DFT results

Crystal  Symmetry  Case  Method  Remark  Result
KAuS  Cmcm  -  DFT (PBEsol)  -  min. optical phonon freq. at Γ (imag. as negative) 40.79 cm⁻¹; κl,avg (300 K) 0.914 W/(m·K); Tr(κL)/3 at 300 K with zero isotopic mass variance 0.915 W/(m·K)
RaCrN3  P2_1/m  -  DFT (r2SCAN)  -  calculated total gap width in the non-metallic spin channel 0.50 eV
Ba3MgY3Se8  R-3m  P-on-Se substitution (6-fold site), sublattice concentration 1/16  OFR2  -  density of states within about 0.4 eV of the Fermi energy 0.170 states/eV per atom
α-K2Hg3Ge2S8  -  -  r²SCAN+rVV10  -  avg. Bader vol. (K) 20.5 Å^3; avg. Bader vol. (Hg) 24.6 Å^3; avg. Bader vol. (Ge) 12.6 Å^3; avg. Bader vol. (S) 29.8 Å^3
HfO2(101) (tetragonal zirconia structure) covered by Co(0001)  -  -  r²SCAN+rVV10  this method failed a lab check: a work of adhesion's change between two substrates  ideal work of separation (W_sep) 1.30 J m⁻²; Wad (capped at 2γ_metal) 1.30 J m⁻²; contact angle θ 119 °
InGa2Sn  P4/mmm  -  DFT (r2SCAN)  -  electronic DOS at the Fermi energy 0.44 per eV per atom
KMo2O2(PO4)(P2O7)  C2/c  -  r²SCAN+U  -  energy above the hull (EAH) 0.0 meV/atom; mass per unit volume 3.25 g cm⁻³
ordered Sr0.5Ca0.5SnTe2  P2/m  -  r²SCAN+rVV10  -  G 25.0 GPa; tensile modulus 62.5 GPa; transverse contraction ratio 0.25; mass per unit volume 5.41 g cm⁻³; bulk modulus (K) 41.9 GPa; universal anisotropy index A^U 1.9
Zr2Ni9Zn  P4/mmm  -  DFT (r2SCAN)  -  bulk modulus B 188 GPa
wurtzite GaN  P63mc  Si on Ga's site next to interstitial F  hybrid DFT (HSE06)  Si_Ga–F_i(+2) can rearrange into a lower defect  total magnetic moment in charge state +2 0 μB
Sc4NiIrCu2  R-3m  193Ir Mössbauer spectrum  DFT (r2SCAN)  -  δ(Ir) relative to metallic Ir 2.13 mm/s
NiFe2AsTe2  Cmcm  -  DFT (r2SCAN)  -  volume per atom 20.1 A^3/atom
amorphous Ni57Zr35Si8  -  -  DFT (r2SCAN)  a learned potential made the glass; not converged  thermoelectric power at 300 K 2.2 μV K⁻¹
K2PdO3  C2/m  -  r²SCAN+D3(BJ)-ATM  without LO-TO splitting  highest phonon wavenumber at q = 0 (without LO–TO splitting) 524 cm⁻¹
Sr2MnTe2F2  P-4m2  (201) surface, ending in Mn over Te, Sr, half a plane of F and Te, from the bulk band edges  hybrid DFT (HSE06)  -  surface electron affinity (EA) 1.82 eV
KAlTaO3F3  I212121  -  DFT (r2SCAN)  -  mass per unit volume 4.52 g cm⁻³; decomposition energy ΔEd (compound minus competing phases) 44 meV/atom; cohesive energy Ec 5.93 eV atom⁻¹
Pd4CuAg4  I4/mmm  -  DFT (r2SCAN)  -  average Bader charge of Pd -0.14 e; average Bader charge of Cu 0.23 e; average Bader charge of Ag 0.09 e
V2RhC  R-3m  -  DFT (r2SCAN)  -  NN V–C separation 2.00 Å; NN V–Rh separation 2.68 Å
SiP2  Pbam  -  r²SCAN+rVV10  -  monolayer thickness t (top to bottom atomic plane) 5.56 Å; bulk layer spacing d 7.27 Å; closest atomic contact between neighboring layers 3.45 Å
AlCrSbO6  P4_2nm  at a temperature of 600 K  r²SCAN+U  -  κ_lat 8.2 W/(m·K); κ_lat without phonon-isotope scattering 8.2 W/(m·K); lattice thermal conductivity at a crystallite size of 100 nm 6.1 W/(m·K); thermal diffusivity of the lattice 2.2 mm²/s; CV 3.75 MJ/(m³ K); heat-capacity-weighted anharmonic linewidth (% of frequency) 2.2
Mg2CdZnS4  I-42m  (101) surface, ending in half a plane of S over Mg, from the bulk band edges  DFT (r2SCAN)  -  surface ionisation energy 6.70 eV
Hf3Zr2Si4  P41212  -  DFT (r2SCAN)  -  bulk modulus B 149 GPa
BaGe2As2  P4_2mc  -  r²SCAN+rVV10 and r²SCAN  -  average high-frequency dielectric constant ε∞ 12.36
BaC2S2O6F6  C2/c  holes  r²SCAN + SOC  The holes are so heavy that they may hop rather than move in bands, which the calculation assumes  thermoelectric power (TEP) at 600 K with doping of 1e+18 per cubic centimetre 805 μV K⁻¹; thermoelectric power (TEP) at 600 K with doping of 1e+19 per cubic centimetre 606 μV K⁻¹; thermoelectric power (TEP) at 600 K with doping of 1e+20 per cubic centimetre 408 μV K⁻¹; thermoelectric power (TEP) at 600 K with doping of 1e+21 per cubic centimetre 206 μV K⁻¹